{"compound": "antipolar orthorhombic HfO2", "system": "point defect O_i", "method": "DD-RSH-CAM", "remark": "further charges may be stable", "(+2/0) level relative to the valence band maximum [eV]": 1.68, "(+2/0) level's depth below the conduction band minimum [eV]": 5.32, "(0/-2) level relative to the valence band maximum [eV]": 3.30, "(0/-2) level's depth below the conduction band minimum [eV]": 3.70}
{"compound": "Ge4Se9", "space_group": "Pca21", "system": "point defect I_Se, 4a site at (0.15, 0.3, 0.09)", "method": "r²SCAN+rVV10 with HSE06 band edges", "(+1/0) level relative to the valence band maximum [eV]": 1.18, "(+1/0) level's depth below the conduction band minimum [eV]": 1.10, "(0/-1) level relative to the valence band maximum [eV]": 1.32, "(0/-1) level's depth below the conduction band minimum [eV]": 0.95}
{"compound": "tetragonal scheelite BiO4V", "space_group": "I41/a", "system": "point defect Si_V", "method": "HSE06", "(+1/-1) level relative to the valence band maximum [eV]": 0.62, "(+1/-1) level's depth below the conduction band minimum [eV]": 2.67}
{"compound": "hexagonal La2O3", "system": "Hf_La–O_i", "method": "HSE06", "(+2/+1) level relative to the valence band maximum [eV]": 0.53, "(+2/+1) level's depth below the conduction band minimum [eV]": 4.78, "(+1/-1) level relative to the valence band maximum [eV]": 1.91, "(+1/-1) level's depth below the conduction band minimum [eV]": 3.40}
{"compound": "defect chalcopyrite Al2Se4Zn", "system": "point defect Mg_Al, 2b site (0, 0, 0.5)", "method": "r²SCAN with HSE06 band edges", "remark": "further charges may be stable", "(0/-1) level relative to the valence band maximum [eV]": 0.79, "(0/-1) level's depth below the conduction band minimum [eV]": 2.51}
{"compound": "LaO12Sb5", "space_group": "R-3m", "system": "point defect Va_Sb, Wyckoff site 6c, atomic coordinates 0, 0, 0.35", "method": "HSE06", "remark": "further charges may be stable", "(+2/+1) level relative to the valence band maximum [eV]": 0.41, "(+2/+1) level's depth below the conduction band minimum [eV]": 4.29, "(+1/-1) level relative to the valence band maximum [eV]": 1.90, "(+1/-1) level's depth below the conduction band minimum [eV]": 2.80, "(-1/-3) level relative to the valence band maximum [eV]": 2.33, "(-1/-3) level's depth below the conduction band minimum [eV]": 2.37}
{"compound": "ordered GaSb0.75As0.25", "space_group": "P-43m", "system": "point defect Va_As", "method": "r²SCAN+rVV10 with HSE06 band edges", "remark": "further charges may be stable", "(+1/-1) level relative to the valence band maximum [eV]": 0.21, "(+1/-1) level's depth below the conduction band minimum [eV]": 0.26}
{"compound": "alpha-AgSbS2", "space_group": "C2/c", "system": "Sn on Sb's site", "method": "HSE06", "(0/-1) level relative to the valence band maximum [eV]": 0.64, "(0/-1) level's depth below the conduction band minimum [eV]": 1.48}